formula & symmetry & theory & result \\
\hline
tetragonal Ni2TiSi2 & No. 139 & optB86b-vdW & volume of the conventional unit cell (10 atoms) 128.7 Å³; volume per atom 12.87 Å³ \\
monoclinic CrF2 & No. 14 & hybrid DFT (HSE06) & unit cell volume 80.28 Å³; number of atoms in the cell 6 \\
trigonal TiTa3C2Ge2 & No. 156 & rMS-RPBEl & unit cell volume 111.4 Å³; number of formula units Z 1 \\
tetragonal V2TiH4 & No. 88 & PET-MAD-S 1.6 (machine-learned potential) & unit cell volume (Z = 4) 206.7 Å³ \\